First-principles data

BaGa<sub>2</sub>As<sub>2</sub> in #14
functional: r²SCAN+rVV10
unit-cell volume: 509.4 Å³
number of formula units Z: 4

Ti2RuCoSb2 in R3m
functional: SevenNet-0 (machine-learned potential)
unit-cell volume (hexagonal axes): 331.6 Å³
number of atoms in the cell: 18